Calculations on PdPtSe$_2$ in Pmna with r²SCAN yield a volume of the conventional unit cell of 174.1 Å³, a number of formula units Z of 2 and a volume per atom of 21.76 Å³. Calculations on Ge2Si3C2 in R3m with PBEsol yield a volume of the conventional unit cell (hexagonal axes) of 617.6 Å³ and a number of formula units Z of 6. With HSE06, we obtain for TiV$_4$MoO$_9$ in P3 a volume of the conventional unit cell (Z = 2) of 310.5 Å³. With r²SCAN, we obtain for KLiAl$_2$Si$_2$ in P4mm a volume of the conventional unit cell of 137.7 Å³ and a number of formula units Z of 1. Calculations on InGaSSe in R3m with PBE+D3 yield a volume of the conventional unit cell (hexagonal axes) of 309.1 Å³ and a number of formula units Z of 3. Calculations on Ga$_4$Al$_2$PBi$_3$Sb$_2$ in P1 with PBEsol yield a volume of the conventional unit cell of 341.6 Å³, a number of atoms in the cell of 12 and a volume per atom of 28.47 Å³. With r²SCAN, we obtain for Cu$_4$TaO$_4$ in C222$_1$ a volume of the conventional unit cell of 915.8 Å³, a number of atoms in the cell of 72 and a volume per atom of 12.72 Å³. With r²SCAN, we obtain for BaSiP2 in C2/c a volume of the conventional unit cell (Z = 16) of 1590 Å³. Calculations on Si$_5$Ge$_3$ in P$\bar{4}$3m with PBE yield a volume of the conventional unit cell of 173.4 Å³ and a number of formula units Z of 1. With PET-OMat-S (machine-learned potential), we obtain for Ru$_2$N in P6$_3$/mmc a volume of the conventional unit cell (Z = 2) of 66.93 Å³. With r²SCAN+rVV10, we obtain for LaBiOS$_2$ in P4/nmm a volume of the conventional unit cell (10 atoms) of 227.1 Å³ and a volume per atom of 22.71 Å³. With PET-MAD-S 1.6 (machine-learned potential), we obtain for PtSTe in P3m1 (remark: doubtful: it relaxed to a cell whose proportions differ from the given one's by over 8%) a volume of the conventional unit cell of 67.71 Å³ and a number of atoms in the cell of 3. Calculations on 2H-stannic sulfide with PBE+D3(BJ) yield a volume of the conventional unit cell of 67.51 Å³ and a number of atoms in the cell of 3. With PBEsol, we obtain for In$_4$PAsSb$_2$ in P3m1 a volume of the conventional unit cell of 242.8 Å³ and a number of formula units Z of 1. With r²SCAN+rVV10, we obtain for SnBr2 in P4322 a volume of the conventional unit cell (Z = 4) of 424.3 Å³. With r²SCAN, we obtain for AgCu in R$\bar{3}$m a volume of the conventional unit cell (hexagonal axes, 6 atoms) of 87.48 Å³. With PBE, we obtain for Cs$_3$PdSn$_3$Bi in P2$_1$/m a volume of the conventional unit cell (Z = 2) of 711.5 Å³. Calculations on InFeF$_6$ in P$\bar{1}$ with r²SCAN yield a volume of the conventional unit cell of 109.0 Å³ and a number of formula units Z of 1. Calculations on Zr$_4$CoIr in I422 with r²SCAN yield a volume of the conventional unit cell of 234.2 Å³ and a number of formula units Z of 2. With r²SCAN+rVV10, we obtain for Sr$_3$Pd$_4$As$_4$ in Pmmm a volume of the conventional unit cell (Z = 1) of 234.9 Å³. Calculations on Ti$_8$Fe$_3$CoIn$_4$ in P1 with PET-OMat-S (machine-learned potential) yield a volume of the conventional unit cell of 269.7 Å³ and a number of formula units Z of 1. With r²SCAN+SOC, we obtain for ScSe$_2$ in P$\bar{1}$ a volume of the conventional unit cell of 146.8 Å³, a number of atoms in the cell of 6 and a volume per atom of 24.47 Å³. Calculations on LiBa4Nb3O12 in Im-3m with PBEsol yield a volume of the conventional unit cell (40 atoms) of 544.3 Å³. Calculations on L21 Ru$_2$HfSn with PET-OMATPES (a learned potential that was trained on r²SCAN), at its own relaxed structure and not DFT's yield a volume of the conventional unit cell (Z = 4) of 262.2 Å³ and a volume per atom of 16.39 Å³.